We ran DFT (r2SCAN) on ZnRb2O2 in Ibam, No. 72 (in the unit cell of K2ZnO2) and found that its wavenumber of the lowest-lying optical phonon at the Brillouin zone centre (negative if imaginary) is 56.92 cm^-1, its average high-frequency dielectric constant is 3.314 and its static refractive index n(0) averaged over directions is 1.820.
We ran DFT (r2SCAN) on the (10-11) facet of Ni9BaP5 in P6_3/mmc, No. 194 (top layer Ni, then 2 Ni and, on the other side, top layer P, then Ni) and found that its surface energy averaged over both terminations is 1.51 J/m² and its mean direction-averaged surface stress (tensile positive) is 0.6 N/m.